Computed values

## Fe3Co3Ni4 (space group P3m1)
DFT-HSE06 results
remark: another spin order may be lower
total magnetic moment: 18.22 μB per formula unit

## Mg-Pd-Pt compound MgPdPt (space group Imm2, #44)
DFT-r2SCAN results
net moment per formula unit: 0.00 μB